Calculated properties

PBEsol+SOC gives Mn2OsAl3 (space group P4/mmm, No. 123) (remark: another spin order may be lower) a magnetic moment of 4.25 μB/formula unit.